DFT results

Y₄In₂O₉ in P2₁/c / r2SCAN meta-GGA / average volume per atom: 14.7 Å³ per atom
CuHg₂AlS₄ in I4̄ / HSEsol / magnetic moment: 0.00 Bohr magnetons per atom
MoPt₃Zn₂ in P4/mmm / DFT (PBEsol) / density of states within about 0.2 eV of the Fermi energy: 0.450 states/eV per atom / G_Hill: 96.67 GPa / E_VRH: 253.8 GPa / elastic modulus C11: 430.4 GPa / elastic modulus C12: 86.20 GPa / elastic modulus C13: 177.5 GPa
C₂H₆ClN₅O₄ in P1̄ / r2SCAN+rVV10 / E_hull: 556 meV atom⁻¹ / cohesive energy of the solid: 3.90 eV atom⁻¹ / volumetric mass density: 1.96 g/cm3
Mg₄CuGa in I422 / DFT (PBEsol) (remark: without LO-TO splitting) / highest optical phonon frequency at Γ: 270 cm^-1
La₅Mg₄In in P4/mmm / r2SCAN meta-GGA (remark: metallic, and in good metals electrons carry most of the heat) / Pugh's ratio B/G: 1.84 / longitudinal speed of sound: 3.57 km s⁻¹ / shear-wave speed c_s: 2.01 km s⁻¹ / average speed of sound: 2.23 km s⁻¹ / Debye temperature θ_D: 211 K / minimum lattice thermal conductivity: 0.42 W m-1 K-1
Hf₃Cu₂Al₇ in R3̄m / r2SCAN meta-GGA / C11: 246 GPa / C12: 60.5 GPa / C13: 75.3 GPa / C33: 253 GPa / C44: 93.8 GPa / C14: -2.0 GPa
ScCrCo₂Sb₂ in Pmn2₁ / r2SCAN meta-GGA / absolute value of eQV_zz/h at the chromium nucleus: 2.57 MHz / maximum chromium nuclear quadrupole resonance (NQR) frequency: 1.35 MHz
AlSiO₃(OH) phase Egg / HSE06 hybrid DFT / calculated minimum direct energy gap: 8.09 eV
Y₃NiZn₂ in Pnma / r2SCAN meta-GGA / resistivity–mean free path product along the worst axis: 39.9 ×10⁻¹⁶ Ω m²
NbReSi in Ima2 / r2SCAN meta-GGA / C44: 112 GPa / C55: 156 GPa / C66: 163 GPa
(0 1 0) Ca₅Ag surface in C2/m, 7.7 Å film / HSE06 hybrid DFT (remark: doubtful: it includes the strain energy of another functional's geometry) / specific surface energy: 0.54 J/m2